## trigonal ordered AgIn$_{0.5}$Ga$_{0.5}$O$_{2}$ [#164], electrons as charge carriers
HSE06+SOC results
max. power factor/τ (T = 300 K): 2.5 ×10¹⁰ W/(m K² s)
max. power factor/τ (T = 600 K): 6.9 ×10¹⁰ W/(m K² s)
max. power factor/τ (T = 900 K): 13 ×10¹⁰ W/(m K² s)

## zincospiroffite (Zn$_{2}$Te$_{3}$O$_{8}$), electrons as charge carriers
HSE06+SOC results
max. power factor/τ (T = 300 K): 19 ×10¹⁰ W/(m K² s)
max. power factor/τ (T = 600 K): 26 ×10¹⁰ W/(m K² s)
max. power factor/τ (T = 900 K): 29 ×10¹⁰ W/(m K² s)

## C8H8BF2LiN2O4 [P21/m], holes
r2SCAN+SOC results
remark: The holes are so heavy that they may hop rather than move in bands, which the calculation assumes
max. power factor/τ (T = 300 K): 2.4 ×10¹⁰ W/(m K² s)
max. power factor/τ (T = 600 K): 1.4 ×10¹⁰ W/(m K² s)
max. power factor/τ (T = 900 K): 1.0 ×10¹⁰ W/(m K² s)

## triclinic BaAu$_{2}$SiSe$_{3}$S [#1], electrons as charge carriers
r2SCAN+SOC results
maximum S²σ/τ at room temperature for abs(S) ≥ 100 μV/K: 2.3 ×10¹⁰ W/(m K² s)
maximum S²σ/τ at 600 K for abs(S) ≥ 100 μV/K: 7.4 ×10¹⁰ W/(m K² s)
maximum S²σ/τ at 900 K for abs(S) ≥ 100 μV/K: 20 ×10¹⁰ W/(m K² s)

## monoclinic Ag$_{3}$SbSe$_{2}$S$_{2}$ [#5], valence-band holes
HSE06+SOC results
max. power factor/τ (T = 300 K): 14 ×10¹⁰ W/(m K² s)
max. power factor/τ (T = 600 K): 33 ×10¹⁰ W/(m K² s)
max. power factor/τ (T = 900 K): 46 ×10¹⁰ W/(m K² s)

## rhombohedral InGeTe$_{3}$ [#148], valence-band holes
HSE06+SOC results
maximum S²σ/τ at room temperature for abs(S) ≥ 100 μV/K: 6.7 ×10¹⁰ W/(m K² s)

## BiAl2S4 [P4/nnc], valence-band holes
HSE06+SOC results
max. power factor/τ (T = 300 K): 11 ×10¹⁰ W/(m K² s)
max. power factor/τ (T = 600 K): 16 ×10¹⁰ W/(m K² s)
max. power factor/τ (T = 900 K): 18 ×10¹⁰ W/(m K² s)

## orthorhombic Sr$_{2}$MgP$_{2}$ [#36], electrons as charge carriers
HSE06+SOC results
maximum S²σ/τ at room temperature for abs(S) ≥ 100 μV/K: 3.6 ×10¹⁰ W/(m K² s)
maximum S²σ/τ at 600 K for abs(S) ≥ 100 μV/K: 13 ×10¹⁰ W/(m K² s)
maximum S²σ/τ at 900 K for abs(S) ≥ 100 μV/K: 33 ×10¹⁰ W/(m K² s)

## Ba3Te2Se [Immm], holes
r2SCAN+SOC results
maximum S²σ/τ at room temperature for abs(S) ≥ 100 μV/K: 7.3 ×10¹⁰ W/(m K² s)

## monoclinic SbAsTe$_{3}$ [#12], valence-band holes
r2SCAN+SOC results
remark: The undoped crystal's own electrons and holes change the coefficient by 10 μV/K or more up to 10¹⁸ per cm³ at 300 K, up to 10¹⁹ at 600 K and up to 10²⁰ at 900 K, and the second set's often at heavier doping and lower temperature too. Those values, of which some even have their sign reversed, hang on the gap, and on giving electrons and holes the same relaxation time. r2SCAN usually makes a gap too narrow. HSE06 gives these bands a gap of 0.35 eV
maximum S²σ/τ at room temperature for abs(S) ≥ 100 μV/K: 7.7 ×10¹⁰ W/(m K² s)

## orthorhombic ordered Cd$_{0.2}$Zn$_{0.8}$Te$_{0.8}$Se$_{0.2}$ [#44], electrons as charge carriers
HSE06+SOC results
maximum S²σ/τ at 600 K for abs(S) ≥ 100 μV/K: 3.7 ×10¹⁰ W/(m K² s)
maximum S²σ/τ at 900 K for abs(S) ≥ 100 μV/K: 7.2 ×10¹⁰ W/(m K² s)

## orthorhombic Ca$_{4}$BiNTe [#63], valence-band holes
HSE06+SOC results
maximum S²σ/τ at room temperature for abs(S) ≥ 100 μV/K: 2.1 ×10¹⁰ W/(m K² s)

## tetragonal Li$_{6}$WN$_{4}$ [#137], valence-band holes
HSE06+SOC results
max. power factor/τ (T = 300 K): 11 ×10¹⁰ W/(m K² s)
max. power factor/τ (T = 600 K): 30 ×10¹⁰ W/(m K² s)
max. power factor/τ (T = 900 K): 42 ×10¹⁰ W/(m K² s)

## rhombohedral Bi$_{2}$Se$_{2}$S [#160], electrons as charge carriers
r2SCAN+SOC results
remark: The undoped crystal's own electrons and holes change the coefficient by 10 μV/K or more up to 10¹⁹ per cm³ at 600 K and up to 10¹⁹ at 900 K, and the second set's often at heavier doping and lower temperature too. Those values hang on the gap, and on giving electrons and holes the same relaxation time. r2SCAN usually makes a gap too narrow. HSE06 gives these bands a gap of 0.38 eV
max. power factor/τ (T = 300 K): 2.1 ×10¹⁰ W/(m K² s)
max. power factor/τ (T = 600 K): 6.9 ×10¹⁰ W/(m K² s)
max. power factor/τ (T = 900 K): 12 ×10¹⁰ W/(m K² s)

## Ag2HgGeTe3S [Cm], holes
r2SCAN+SOC results
remark: The undoped crystal's own electrons and holes change the coefficient by 10 μV/K or more up to 10¹⁹ per cm³ at 600 K and up to 10²⁰ at 900 K, and the second set's often at heavier doping and lower temperature too. Those values, of which some even have their sign reversed, hang on the gap, and on giving electrons and holes the same relaxation time. r2SCAN usually makes a gap too narrow. HSE06 gives these bands a gap of 0.62 eV
max. power factor/τ (T = 300 K): 8.9 ×10¹⁰ W/(m K² s)
max. power factor/τ (T = 600 K): 27 ×10¹⁰ W/(m K² s)
max. power factor/τ (T = 900 K): 45 ×10¹⁰ W/(m K² s)

## monoclinic Cu$_{2}$CdSnTe$_{3}$S [#8], valence-band holes
r2SCAN+SOC results
remark: The undoped crystal's own electrons and holes change the coefficient by 10 μV/K or more up to 10¹⁸ per cm³ at 300 K, up to 10¹⁹ at 600 K and up to 10²⁰ at 900 K, and the second set's often at heavier doping and lower temperature too. Those values, of which some even have their sign reversed, hang on the gap, and on giving electrons and holes the same relaxation time. r2SCAN usually makes a gap too narrow. HSE06 gives these bands a gap of 0.62 eV
max. power factor/τ (T = 300 K): 7.1 ×10¹⁰ W/(m K² s)
max. power factor/τ (T = 600 K): 26 ×10¹⁰ W/(m K² s)
max. power factor/τ (T = 900 K): 48 ×10¹⁰ W/(m K² s)

## tetragonal Cd$_{2}$OTe [#122], valence-band holes
r2SCAN+SOC results
remark: The undoped crystal's own electrons and holes change the coefficient by 10 μV/K or more up to 10²⁰ per cm³ at 300 K, up to 10²⁰ at 600 K and up to 10²¹ at 900 K, and the second set's often at heavier doping and lower temperature too. Those values, of which some even have their sign reversed, hang on the gap, and on giving electrons and holes the same relaxation time. r2SCAN usually makes a gap too narrow. HSE06 gives these bands a gap of 0.41 eV
max. power factor/τ (T = 300 K): 20 ×10¹⁰ W/(m K² s)
max. power factor/τ (T = 600 K): 34 ×10¹⁰ W/(m K² s)
max. power factor/τ (T = 900 K): 37 ×10¹⁰ W/(m K² s)

## orthorhombic SrErCuS$_{3}$ [#63], valence-band holes
r2SCAN+SOC results
max. power factor/τ (T = 300 K): 9.4 ×10¹⁰ W/(m K² s)
max. power factor/τ (T = 600 K): 24 ×10¹⁰ W/(m K² s)
max. power factor/τ (T = 900 K): 34 ×10¹⁰ W/(m K² s)

## rhombohedral CaBi$_{2}$Te$_{4}$ [#166], electrons as charge carriers
HSE06+SOC results
maximum S²σ/τ at room temperature for abs(S) ≥ 100 μV/K: 1.6 ×10¹⁰ W/(m K² s)
maximum S²σ/τ at 600 K for abs(S) ≥ 100 μV/K: 4.1 ×10¹⁰ W/(m K² s)
maximum S²σ/τ at 900 K for abs(S) ≥ 100 μV/K: 14 ×10¹⁰ W/(m K² s)

## Mg2ZnN2 [C2/m], electrons
HSE06+SOC results
max. power factor/τ (T = 300 K): 2.0 ×10¹⁰ W/(m K² s)
max. power factor/τ (T = 600 K): 5.5 ×10¹⁰ W/(m K² s)
max. power factor/τ (T = 900 K): 9.9 ×10¹⁰ W/(m K² s)

## Cs6OCl4 [R-3c], holes
r2SCAN+SOC results
remark: The holes are so heavy that they may hop rather than move in bands, which the calculation assumes
max. power factor/τ (T = 300 K): 3.6 ×10¹⁰ W/(m K² s)
max. power factor/τ (T = 600 K): 2.1 ×10¹⁰ W/(m K² s)
max. power factor/τ (T = 900 K): 1.4 ×10¹⁰ W/(m K² s)

## Al5P3S3 [Pmm2], electrons
r2SCAN+SOC results
max. power factor/τ (T = 300 K): 7.3 ×10¹⁰ W/(m K² s)
max. power factor/τ (T = 600 K): 22 ×10¹⁰ W/(m K² s)
max. power factor/τ (T = 900 K): 38 ×10¹⁰ W/(m K² s)

## Ca2(SO3)(SO4) [P-1], holes
HSE06+SOC results
remark: The holes are so heavy that they may hop rather than move in bands, which the calculation assumes
max. power factor/τ (T = 300 K): 5.5 ×10¹⁰ W/(m K² s)
max. power factor/τ (T = 600 K): 6.0 ×10¹⁰ W/(m K² s)
max. power factor/τ (T = 900 K): 5.7 ×10¹⁰ W/(m K² s)

## trigonal Li$_{3}$DySb$_{2}$ [#164], electrons as charge carriers
HSE06 results
max. power factor/τ (T = 300 K): 11 ×10¹⁰ W/(m K² s)
max. power factor/τ (T = 600 K): 35 ×10¹⁰ W/(m K² s)
max. power factor/τ (T = 900 K): 71 ×10¹⁰ W/(m K² s)

## Sr2ZnO3 [Pnma], electrons
r2SCAN+SOC results
max. power factor/τ (T = 300 K): 2.4 ×10¹⁰ W/(m K² s)
max. power factor/τ (T = 600 K): 6.8 ×10¹⁰ W/(m K² s)
max. power factor/τ (T = 900 K): 12 ×10¹⁰ W/(m K² s)

## triclinic Ba$_{2}$V$_{2}$O$_{7}$ [#2], electrons as charge carriers
HSE06+SOC results
remark: The electrons are so heavy that they may hop rather than move in bands, which the calculation assumes
max. power factor/τ (T = 300 K): 0.82 ×10¹⁰ W/(m K² s)
max. power factor/τ (T = 600 K): 1.1 ×10¹⁰ W/(m K² s)
max. power factor/τ (T = 900 K): 1.4 ×10¹⁰ W/(m K² s)

## hexagonal SrGaAsO [#186], valence-band holes
r2SCAN+SOC results
maximum S²σ/τ at room temperature for abs(S) ≥ 100 μV/K: 4.0 ×10¹⁰ W/(m K² s)
maximum S²σ/τ at 600 K for abs(S) ≥ 100 μV/K: 23 ×10¹⁰ W/(m K² s)

## tetragonal BaCdPF [#129], valence-band holes
HSE06+SOC results
max. power factor/τ (T = 300 K): 17 ×10¹⁰ W/(m K² s)
max. power factor/τ (T = 600 K): 36 ×10¹⁰ W/(m K² s)
max. power factor/τ (T = 900 K): 52 ×10¹⁰ W/(m K² s)

## SnHgAg2Te3S [Cm, #8], electron carriers
r2SCAN+SOC results
remark: The undoped crystal's own electrons and holes change the coefficient by 10 μV/K or more up to 10¹⁸ per cm³ at 300 K, up to 10¹⁹ at 600 K and up to 10¹⁹ at 900 K, and the second set's often at heavier doping and lower temperature too. Those values hang on the gap, and on giving electrons and holes the same relaxation time. r2SCAN usually makes a gap too narrow. HSE06 gives these bands a gap of 0.43 eV
maximum S²σ/τ at room temperature for abs(S) ≥ 100 μV/K: 2.7 ×10¹⁰ W/(m K² s)
maximum S²σ/τ at 600 K for abs(S) ≥ 100 μV/K: 13 ×10¹⁰ W/(m K² s)

## orthorhombic Ba$_{2}$ScGaO$_{5}$ [#74], valence-band holes
HSE06+SOC results
max. power factor/τ (T = 300 K): 13 ×10¹⁰ W/(m K² s)
max. power factor/τ (T = 600 K): 27 ×10¹⁰ W/(m K² s)
max. power factor/τ (T = 900 K): 33 ×10¹⁰ W/(m K² s)

## orthorhombic Sr$_{2}$SnSeS$_{3}$ [#40], electrons as charge carriers
r2SCAN+SOC results
maximum S²σ/τ at room temperature for abs(S) ≥ 100 μV/K: 2.5 ×10¹⁰ W/(m K² s)

## BaSiF6 [R-3m], holes
r2SCAN+SOC results
max. power factor/τ (T = 300 K): 8.2 ×10¹⁰ W/(m K² s)
max. power factor/τ (T = 600 K): 18 ×10¹⁰ W/(m K² s)
max. power factor/τ (T = 900 K): 22 ×10¹⁰ W/(m K² s)